Simulation summary

formula & symmetry & theory & result \\
\hline
PRbSe₆ & Pca2₁, No. 29 & revPBE+D3 & unit cell volume (32 atoms) 870.1 Å³ \\
AuClCuI & Pmm2, No. 25 & PBE+D3(BJ) & volume of the conventional unit cell 94.67 Å³; number of formula units Z 1 \\
Nb-Rh-Cu compound Nb₄RhCu & Cmmm, No. 65 & PBEsol & volume of the unit cell 193.7 Å³; number of formula units Z 2 \\
RbOs₂S₆ (rubidium osmium sulfide) & Fd3̄m, No. 227 & PET-OMat-S (machine-learned potential) & unit cell volume 1797 Å³; number of atoms in the cell 72 \\
Br₂Na₄O & I4/mmm, No. 139 & r²SCAN+rVV10 & conventional cell volume (14 atoms) 292.9 Å³ \\
ClFe₂P & P4̄m2, No. 115 & PBE & unit cell volume (4 atoms) 60.51 Å³ \\
Na₂NiCo₂S₄ (sodium nickel cobalt sulfide) & C2/m, No. 12 & r²SCAN+rVV10 & cell volume 341.3 Å³; number of formula units Z 2; volume per atom 18.96 Å³ \\
As₄SSc₆Se & C2, No. 5 & PBEsol & cell volume V 465.5 Å³; number of formula units Z 2 \\
Mo-Pd compound Mo₈Pd & I4/mmm, No. 139 & EAM (force field) & cell volume (18 atoms) 283.1 Å³; volume per atom 15.73 Å³ \\
Y-Pt-Pd-Al compound Y₂Pt₃PdAl₂ & P3m1, No. 156 & AM05 & volume of the unit cell (Z = 1) 145.6 Å³ \\
AuNb₈Se₂₀ (gold niobium selenide) & C2/m, No. 12 & r²SCAN+rVV10 & cell volume (58 atoms) 1318 Å³ \\
Cu2ZnTiS4 & I-4 & r2SCAN & unit-cell volume (Z = 2) 301.3 Å³; volume per atom 18.83 Å³ \\
Ga₃Hg₃I₃SeTe₂ & P31m, No. 157 & r²SCAN+D3(BJ) & unit cell volume 385.6 Å³; number of formula units Z 1 \\
Pt-Al-Sn compound Pt₇AlSn₂ & I4/mmm, No. 139 & r2SCAN & volume of the conventional unit cell (Z = 2) 350.0 Å³; volume per atom 17.50 Å³ \\
CaNbVO₆ (calcium niobium vanadium oxide) & Cm, No. 8 & HSE06 & unit cell volume (Z = 2) 234.0 Å³; volume per atom 13.00 Å³ \\
Pb₃Zr₂SnO₉ (lead zirconium tin oxide) & Amm2, No. 38 & PBE+U & volume of the unit cell 446.3 Å³; number of atoms in the cell 30 \\
SeTe₃Zn₄ & Pmm2, No. 25 & PBEsol+D3(BJ) & volume of the conventional unit cell 204.5 Å³; number of formula units Z 1; volume per atom 25.56 Å³ \\
Al₄As₃In₂P₃ & P3m1, No. 156 & PBEsol & unit cell volume 278.9 Å³; number of atoms in the cell 12; volume per atom 23.24 Å³ \\
CaAl2C2 & P-3m1 & mBEEF & unit-cell volume 64.87 Å³; number of formula units Z 1; volume per atom 12.97 Å³ \\
CuNiP (copper nickel phosphide) & P4/nmm, No. 129 & revTPSS & cell volume V 70.74 Å³; number of formula units Z 2 \\
Rb3NaAu2As2 & Pm & HSE06 & unit cell volume 253.0 Å³; number of formula units Z 1 \\
AgCuF₆S & P2₁, No. 4 & r²SCAN+rVV10 & cell volume V 719.8 Å³; number of atoms in the cell 54; volume per atom 13.33 Å³ \\
NiCuTe (nickel copper telluride) & F4̄3m, No. 216 & r²SCAN+SOC & unit cell volume (12 atoms) 197.7 Å³; volume per atom 16.48 Å³ \\
AgAs₂In₃Te₂ & P4̄m2, No. 115 & LDA & unit cell volume (Z = 1) 237.3 Å³; volume per atom 29.67 Å³ \\